| formula | symmetry | functional | remark | result |
|---|---|---|---|---|
| C₄H₁₂I₄N₂ | P1̄, #2 | PET-OMAD-S (machine-learned potential) | doubtful: it relaxed to a cell whose proportions differ from the given one's by over 8% | unit cell volume (Z = 1) 325.6 Å³ |
| Fe₂Pd₆Au | Fmmm, #69 | EAM (force field) | - | conventional cell volume (Z = 4) 515.0 Å³ |
| BaIn2Te2Se2 | Cccm | r2SCAN | - | volume of the conventional unit cell 1003 Å³; number of formula units Z 4; volume per atom 35.83 Å³ |
| Zr₂Ni₂AlSb | I4̄2d, #122 | HSE06 | - | volume of the conventional unit cell (24 atoms) 432.6 Å³; volume per atom 18.03 Å³ |
| LaAg | Cmcm, #63 | r2SCAN | - | volume of the conventional unit cell 229.9 Å³; number of formula units Z 4 |
| Sn₄SO₂Se₃Te₂ | Pm, #6 | r²SCAN+rVV10 | - | conventional cell volume 315.8 Å³; number of atoms in the cell 12 |
| C11b Ti₂Pd | - | r2SCAN | - | volume of the conventional unit cell (Z = 2) 95.56 Å³; volume per atom 15.93 Å³ |
| CaGe₃₈TcTe₈Se₃₂ | P1, #1 | r2SCAN | - | cell volume V 2074 Å³; number of formula units Z 1 |